Simulation summary

We ran PBE on zinc-blende beryllium telluride and found that its net magnetic moment is 0.00 μB/formula unit.